Simulation summary

Within r²SCAN, the calcium titanium vanadium nitride Ca2TiVN4 (P4mm, #99) is found to have a unit cell volume (Z = 1) of 105.4 Å³.
Within SevenNet-0+D3(BJ) (machine-learned potential), Ga4TeSeS2 (P1, #1) is found to have a unit cell volume of 391.8 Å³ and a number of formula units Z of 2.
Within MEAM (force field), MnFe4 intermetallic (R-3m, #166) is found to have a unit cell volume (hexagonal axes) of 178.5 Å³ and a number of formula units Z of 3.
the nickel iridium boride NiIr3B3 (R-3, #148) was studied in r2SCAN+rVV10, where its unit cell volume (hexagonal axes) equals 456.1 Å³, its number of formula units Z equals 6 and its volume per atom equals 10.86 Å³.
the barium lanthanum iron oxide BaLa2FeO6 (R-3, #148) was studied in MACE-MPA-0 (machine-learned potential), where its unit cell volume (hexagonal axes, Z = 3) equals 502.9 Å³.
Within r²SCAN, the protactinium ruthenium germanide PaRuGe (Pnma, #62) is found to have a unit cell volume (12 atoms) of 222.8 Å³.
the potassium sodium nickel oxide KNa2NiO2 (I4/mmm, #139) was studied in r²SCAN, where its unit cell volume (Z = 2) equals 194.0 Å³.
the magnesium titanium tantalum nitride Mg2TiTaN4 (P2/m, #10) was studied in SevenNet-0 (machine-learned potential), where its unit cell volume (8 atoms) equals 82.75 Å³.
Within r²SCAN, YNi4Ga intermetallic (Cmmm, #65) is found to have a unit cell volume of 165.4 Å³ and a number of atoms in the cell of 12.
the zirconium titanium selenide ZrTiSe4 (P-4m2, #115) was studied in PBEsol, where its unit cell volume equals 131.6 Å³ and its number of formula units Z equals 1.
Sr5Ag4Al intermetallic (P4/mmm, #123) was studied in SevenNet-l3i5 (machine-learned potential), where its unit cell volume (10 atoms) equals 313.6 Å³.
wurtzite zinc telluride was studied in PBEsol, where its unit cell volume (Z = 2) equals 111.6 Å³.